Simulation summary

Boltzmann equation in the hybrid HSE06 predicts that Mg4HgS5 (space group Cmc21) (temperature: 300) has an average lattice thermal conductivity at 300 K (HSE06) of 4.3 W m⁻¹ K⁻¹, a κ<sub>L</sub> along the lowest-κ direction at 300 K (HSE06, BTE) of 2.80 W m⁻¹ K⁻¹, a max/min LTC anisotropy at 300 K (DFT-HSE06 + BTE) of 2.15, an average phonon broadening relative to mode frequency at 300 K from the BTE with the HSE06 hybrid functional of 1.51 % and an off-diagonal share of the lattice thermal conductivity at 300 K in an HSE06 BTE calculation of 7.18 %.